Computed values

compound	symmetry	method	result
WNi9Si2	P4/mmm	r2SCAN	⟨q_Bader⟩(W) 0.84 e; ⟨q_Bader⟩(Ni) -0.17 e; ⟨q_Bader⟩(Si) 0.36 e
BaTeSe₂	C222	r2SCAN+rVV10	⟨q_Bader⟩(Ba) 1.45 e; ⟨q_Bader⟩(Te) 0.01 e; ⟨q_Bader⟩(Se) -0.73 e
Li₃HoEr₂Se₆	C2/m	r2SCAN	⟨q_Bader⟩(Li) 0.91 e; ⟨q_Bader⟩(Ho) 1.89 e; ⟨q_Bader⟩(Er) 1.90 e; ⟨q_Bader⟩(Se) -1.40 e
CaScAgIn	F-43m	r2SCAN	⟨q_Bader⟩(Ca) 1.33 e; ⟨q_Bader⟩(Sc) 1.43 e; ⟨q_Bader⟩(Ag) -1.23 e; ⟨q_Bader⟩(In) -1.53 e